Computed values

Calculations on Li2Ag2Cl5 (Ima2) with DFT-r2SCAN yield an energy above the ground-state hull of 68 meV per atom, a cohesive energy E_c of 2.90 eV atom⁻¹, a D(E_F) of 0.49 per eV per atom, a band value of the electronic specific heat coefficient of 10.35 mJ/(mol K²) and a crystallographic density D_x of 3.21 g/cm^3.
Calculations on TiVCu4In2 (P4/mmm) with DFT-r2SCAN yield an energy above the ground-state hull of 55 meV per atom, a cohesive energy E_c of 3.76 eV atom⁻¹, a D(E_F) of 0.46 per eV per atom, a band value of the electronic specific heat coefficient of 8.64 mJ/(mol K²) and a crystallographic density D_x of 8.14 g/cm^3.
Calculations on BaAgInGe2 (I-4m2) with DFT-r2SCAN yield an energy above the ground-state hull of 36 meV per atom, a cohesive energy E_c of 3.40 eV atom⁻¹, a D(E_F) of 0.20 per eV per atom, a band value of the electronic specific heat coefficient of 2.40 mJ/(mol K²) and a crystallographic density D_x of 6.82 g/cm^3.
With DFT-r2SCAN, we obtain for Ca2PdZn3 (R-3m) an energy above the ground-state hull of 36 meV per atom, a cohesive energy E_c of 2.56 eV atom⁻¹, a D(E_F) of 0.55 per eV per atom, a band value of the electronic specific heat coefficient of 7.80 mJ/(mol K²) and a crystallographic density D_x of 5.54 g/cm^3.
With DFT-r2SCAN, we obtain for Hf6MoPd (I4/mmm) an energy above the ground-state hull of 80 meV per atom, a cohesive energy E_c of 6.13 eV atom⁻¹, a D(E_F) of 1.12 per eV per atom, a band value of the electronic specific heat coefficient of 21.20 mJ/(mol K²), a crystallographic density D_x of 13.15 g/cm^3 and a ΔE_f with SOC of -0.149 eV atom⁻¹.
With DFT-r2SCAN, we obtain for Na2In (C2221) an energy above the ground-state hull of 0.0 meV per atom, a cohesive energy E_c of 1.70 eV atom⁻¹, a D(E_F) of 0.08 per eV per atom, a band value of the electronic specific heat coefficient of 0.54 mJ/(mol K²) and a crystallographic density D_x of 3.04 g/cm^3.
With DFT-r2SCAN, we obtain for VFe2Pt9 (P4/mmm) an energy above the ground-state hull of 0.0 meV per atom, a cohesive energy E_c of 5.81 eV atom⁻¹, a D(E_F) of 0.70 per eV per atom, a band value of the electronic specific heat coefficient of 19.8 mJ/(mol K²), a crystallographic density D_x of 18.06 g/cm^3 and a ΔE_f with SOC of -0.365 eV atom⁻¹.
With DFT-r2SCAN, we obtain for YRhPd2Ga4 (R-3m) an energy above the ground-state hull of 91 meV per atom, a cohesive energy E_c of 4.34 eV atom⁻¹, a D(E_F) of 0.36 per eV per atom, a band value of the electronic specific heat coefficient of 6.80 mJ/(mol K²) and a crystallographic density D_x of 8.43 g/cm^3.
With DFT-r2SCAN, we obtain for CaAu4Ge (Pmma) an energy above the ground-state hull of 79 meV per atom, a cohesive energy E_c of 3.64 eV atom⁻¹, a D(E_F) of 0.34 per eV per atom, a band value of the electronic specific heat coefficient of 4.86 mJ/(mol K²), a crystallographic density D_x of 12.45 g/cm^3 and a ΔE_f with SOC of -0.360 eV atom⁻¹.
With DFT-r2SCAN, we obtain for TiFePt3 (C2/c) an energy above the ground-state hull of 72 meV per atom, a cohesive energy E_c of 5.95 eV atom⁻¹, a D(E_F) of 0.67 per eV per atom, a band value of the electronic specific heat coefficient of 7.90 mJ/(mol K²), a crystallographic density D_x of 15.51 g/cm^3 and a ΔE_f with SOC of -0.659 eV atom⁻¹.
Calculations on Pd3Pt3Sn2 (Pmmm) with DFT-r2SCAN yield an energy above the ground-state hull of 0.0 meV per atom, a cohesive energy E_c of 4.95 eV atom⁻¹, a D(E_F) of 0.22 per eV per atom, a band value of the electronic specific heat coefficient of 4.16 mJ/(mol K²), a crystallographic density D_x of 14.69 g/cm^3 and a ΔE_f with SOC of -0.439 eV atom⁻¹.
With DFT-r2SCAN, we obtain for ScZr5In2 (Pbam) an energy above the ground-state hull of 18 meV per atom, a cohesive energy E_c of 4.95 eV atom⁻¹, a D(E_F) of 0.95 per eV per atom, a band value of the electronic specific heat coefficient of 17.92 mJ/(mol K²) and a crystallographic density D_x of 6.80 g/cm^3.
Calculations on La2CrIr3P4 (P-4m2) with DFT-r2SCAN yield an energy above the ground-state hull of 0.0 meV per atom, a cohesive energy E_c of 5.74 eV atom⁻¹, a D(E_F) of 0.38 per eV per atom, a band value of the electronic specific heat coefficient of 8.9 mJ/(mol K²), a crystallographic density D_x of 9.92 g/cm^3 and a ΔE_f with SOC of -1.108 eV atom⁻¹.
With DFT-r2SCAN, we obtain for La2CoAgC (P4/mmm) an energy above the ground-state hull of 0.0 meV per atom, a cohesive energy E_c of 4.87 eV atom⁻¹, a D(E_F) of 0.45 per eV per atom, a band value of the electronic specific heat coefficient of 5.30 mJ/(mol K²) and a crystallographic density D_x of 7.10 g/cm^3.
Calculations on Ag9Zn2In (P4/mmm) with DFT-r2SCAN yield an energy above the ground-state hull of 18 meV per atom, a cohesive energy E_c of 2.62 eV atom⁻¹, a D(E_F) of 0.28 per eV per atom, a band value of the electronic specific heat coefficient of 7.8 mJ/(mol K²) and a crystallographic density D_x of 9.84 g/cm^3.
Calculations on Sr2In3Ga4Al (P-4m2) with DFT-r2SCAN yield an energy above the ground-state hull of 49 meV per atom, a cohesive energy E_c of 2.97 eV atom⁻¹, a D(E_F) of 0.22 per eV per atom, a band value of the electronic specific heat coefficient of 5.1 mJ/(mol K²) and a crystallographic density D_x of 5.69 g/cm^3.
Calculations on YCoGa4 (Cmcm) with DFT-r2SCAN yield an energy above the ground-state hull of 18 meV per atom, a cohesive energy E_c of 3.85 eV atom⁻¹, a D(E_F) of 0.32 per eV per atom, a band value of the electronic specific heat coefficient of 4.44 mJ/(mol K²) and a crystallographic density D_x of 7.06 g/cm^3.
Calculations on BaLaNi2 (Amm2) with DFT-r2SCAN yield an energy above the ground-state hull of 153 meV per atom, a cohesive energy E_c of 3.87 eV atom⁻¹, a D(E_F) of 1.01 per eV per atom, a band value of the electronic specific heat coefficient of 9.48 mJ/(mol K²) and a crystallographic density D_x of 5.95 g/cm^3.
With DFT-r2SCAN, we obtain for Mg4Au3Bi (R-3m) an energy above the ground-state hull of 69 meV per atom, a cohesive energy E_c of 2.88 eV atom⁻¹, a D(E_F) of 0.26 per eV per atom, a band value of the electronic specific heat coefficient of 4.96 mJ/(mol K²), a crystallographic density D_x of 9.26 g/cm^3 and a ΔE_f with SOC of -0.452 eV atom⁻¹.
With DFT-r2SCAN, we obtain for TiCuSi2 (I4/mmm) an energy above the ground-state hull of 96 meV per atom, a cohesive energy E_c of 4.82 eV atom⁻¹, a D(E_F) of 0.35 per eV per atom, a band value of the electronic specific heat coefficient of 3.24 mJ/(mol K²) and a crystallographic density D_x of 5.07 g/cm^3.
Calculations on Pt2Zn (I4/mmm) with DFT-r2SCAN yield an energy above the ground-state hull of 17 meV per atom, a cohesive energy E_c of 4.71 eV atom⁻¹, a D(E_F) of 0.37 per eV per atom, a band value of the electronic specific heat coefficient of 2.61 mJ/(mol K²), a crystallographic density D_x of 17.37 g/cm^3 and a ΔE_f with SOC of -0.407 eV atom⁻¹.
With DFT-r2SCAN, we obtain for ScCu4Sn (F-43m) an energy above the ground-state hull of 98 meV per atom, a cohesive energy E_c of 4.02 eV atom⁻¹, a D(E_F) of 0.64 per eV per atom, a band value of the electronic specific heat coefficient of 9.06 mJ/(mol K²), a crystallographic density D_x of 7.95 g/cm^3 and a ΔE_f with SOC of -0.205 eV atom⁻¹.
Calculations on Ag5SbSe5 (C2/m) with DFT-r2SCAN yield an energy above the ground-state hull of 59 meV per atom, a cohesive energy E_c of 2.79 eV atom⁻¹, a D(E_F) of 0.37 per eV per atom, a band value of the electronic specific heat coefficient of 9.7 mJ/(mol K²), a crystallographic density D_x of 6.97 g/cm^3 and a ΔE_f with SOC of -0.101 eV atom⁻¹.
With r²SCAN+U, we obtain for Sr10MnRu4O20 (I4/mmm) an energy above the ground-state hull of 6 meV per atom, a D(E_F) of 0.15 per eV per atom, a band value of the electronic specific heat coefficient of 12.2 mJ/(mol K²) and a crystallographic density D_x of 5.79 g/cm^3.